{"formula": "LaInAl", "sg": "#62", "xc": "r²SCAN", "ΔE_hull [meV per atom]": 38, "cohesive energy per atom [eV atom⁻¹]": 3.88, "total DOS at the Fermi energy [per eV per atom]": 0.46, "band value of the electronic specific heat coefficient [mJ/(mol K²)]": 3.24, "theoretical density [g/cc]": 5.94}